DFT results

InRbO2 (space group R-3m)
functional: PET-OMAD-S (machine-learned potential)
shear modulus (Hill average): 47.84 GPa
Young's modulus (Hill average): 122.3 GPa
elastic constant C11: 172.6 GPa
elastic constant C12: 67.71 GPa
elastic constant C13: 45.51 GPa
elastic constant C33: 165.0 GPa

In4BP5 (space group I-4m2)
functional: GFN1-xTB (tight binding)
shear modulus (Hill average): 22.48 GPa
Young's modulus (Hill average): 61.52 GPa
elastic constant C11: 109.7 GPa
elastic constant C12: 50.74 GPa
elastic constant C13: 66.98 GPa
elastic constant C33: 117.7 GPa

Al6VHf (space group P4/mmm)
functional: PET-MAD-S 1.6 (machine-learned potential)
shear modulus (Hill average): 100.9 GPa
Young's modulus (Hill average): 235.5 GPa
elastic constant C11: 233.0 GPa
elastic constant C12: 86.16 GPa
elastic constant C13: 44.38 GPa
elastic constant C33: 246.8 GPa

Co6TiGe5 (space group Cmmm)
functional: SevenNet-l3i5 (machine-learned potential)
remark: doubtful: it relaxed to a cell whose proportions differ from the given one's by over 8%
shear modulus (Hill average): 36.55 GPa
Young's modulus (Hill average): 103.2 GPa
Poisson's ratio (Hill average): 0.411
longitudinal speed of sound in a polycrystal: 5.330 km/s
transverse speed of sound in a polycrystal: 2.067 km/s
elastic Debye temperature: 301.7 K

CdAuTlS2 (space group P2/c)
functional: PET-MAD-S 1.6 (machine-learned potential)
shear modulus (Hill average): 8.13 GPa
Young's modulus (Hill average): 22.12 GPa
Poisson's ratio (Hill average): 0.359
longitudinal speed of sound in a polycrystal: 2.236 km/s
transverse speed of sound in a polycrystal: 1.047 km/s
elastic Debye temperature: 118.7 K

IrTiP (space group P-62m)
functional: PET-MAD-S 1.6 (machine-learned potential)
shear modulus (Hill average): 91.65 GPa
Young's modulus (Hill average): 238.4 GPa
elastic constant C11: 388.4 GPa
elastic constant C12: 140.4 GPa
elastic constant C13: 142.0 GPa
elastic constant C33: 227.6 GPa

ordered Pt2AuSe1.5S1.5 (space group P3m1)
functional: MACE-MPA-0 (machine-learned potential)
shear modulus (Hill average): 11.21 GPa
Young's modulus (Hill average): 31.99 GPa
elastic constant C11: 133.2 GPa
elastic constant C12: 65.89 GPa
elastic constant C13: 55.09 GPa
elastic constant C33: 75.61 GPa

Al6CuAgPt2 (space group P3m1)
functional: MACE-MPA-0 (machine-learned potential)
shear modulus (Hill average): 46.88 GPa
Young's modulus (Hill average): 123.6 GPa
elastic constant C11: 182.1 GPa
elastic constant C12: 87.03 GPa
elastic constant C13: 73.41 GPa
elastic constant C33: 186.8 GPa